Simulation summary

With r2SCAN+rVV10, we obtain for monoclinic AgBSe2 (space group Cm) a mean Bader basin volume (Ag) of 23.3 Å³, a mean Bader basin volume (B) of 7.5 Å³ and a mean Bader basin volume (Se) of 31.3 Å³.
With PBEsol+DMFT at 600 K with a fixed double counting, we obtain for orthorhombic CoRu (space group Pmma) (double counting: fixed, bands: pbesol, kelvin: 600) (remark: with mostly assumed scattering) a paramagnet's power factor at 600 K by DMFT of 2.7 μW/(cm K²) and a paramagnet's electronic thermal conductivity at 600 K by DMFT of 58.2 W/(m K).
With r2SCAN+rVV10, we obtain for monoclinic Sn16(AsF3)(BF4)7F25(001) surface (space group Cm) a surface energy of 0.19 J/m2.
With r²SCAN, we obtain for NbRhZn2 (space group F-43m) an interband ε2 (3 eV) of 19 and an interband ε2 (5 eV) of 12.
Calculations on hexagonal RbCa(CO3)F (space group P-62m) with r²SCAN (remark: signs depend on the cell's orientation) yield a Pockels coefficient (r11) of -2.12 pm/V.
With r2SCAN with HSE06 band edges, we obtain for N on Sb's site in TaRuSb (space group F-43m) (in the growth that favours it most) (remark: further charges may be stable) a formation energy with Fermi level at valence band top (charge +4) of 5.96 eV, a formation energy with Fermi level at valence band top (charge +3) of 6.33 eV, a formation energy with Fermi level at valence band top (charge +2) of 6.42 eV, a formation energy with Fermi level at valence band top (charge +1) of 6.59 eV, a formation energy with Fermi level at valence band top (charge 0) of 6.89 eV and a formation energy with Fermi level at valence band top (charge -1) of 7.21 eV.
Calculations on orthorhombic Na3VOS3 (space group Cmc2_1) with r²SCAN yield a mean electron mass of 5.60 m_e.
Calculations on tetragonal Ba3SrIn4P4 (space group I4mm) with r²SCAN yield an energy of formation of -0.85 eV/atom.
With r2SCAN+D3(BJ), we obtain for HfTiPt2Se6Te2 (space group P1) an energy of mixing from TiPtSe3Te and HfPtSe3Te in the Cm structure of 3.582 meV/atom.
Calculations on a H_{i} center in tetragonal Sr2CuGaO3S (space group P4/nmm) with HSE yield a transition level above valence band (+1/-1) of 1.32 eV and a transition level below conduction band (+1/-1) of 0.74 eV.
With r2SCAN+rVV10, we obtain for antifluorite Na2O(111)/hexagonal MoSe2(0001) a work of separation of 0.343 J/m², a shortest distance across of 2.94 Å and an interface dipole of -1.29 eV.
Calculations on tetragonal LaSc3Co4Ge2Si2 (space group I4mm) (under biaxial strain of -3% in the (001) plane) with GGA-PBEsol yield a density of states within about 0.4 eV of the Fermi level of 0.681 states/eV per atom, an energy relative to the unstrained cell of 8.255 meV/atom and a mean in-plane stress, positive in tension of -3.650 GPa.
Calculations on tetragonal BaLaMgRuO6 (space group I-4) with r²SCAN yield an electrons per atom (filled shells, Ru 4d) of 5.6, a band centre from the valence band top (filled shells, Ru 4d) of -4.22 eV, an electrons per atom (filled shells, O 2p) of 5.0 and a band centre from the valence band top (filled shells, O 2p) of -2.72 eV.
With r²SCAN, we obtain for monoclinic Ta2Ni7 (space group C2/m) an interband ε2 (3 eV) of 20 and an interband ε2 (5 eV) of 9.3.
Calculations on trigonal LaYCu2O4(11-20) surface (space group P-3m1) (slab thickness = 3.7 Å) with HSE yield a surface energy of 0.63 J/m2.
Calculations on crystalline Re/amorphous HfSiO4, interfacial oxygen 4.5 nm⁻² with r2SCAN with HSE06 band edges (remark: a learned potential made the glass; doubtful) yield a hole barrier of 3.943 eV.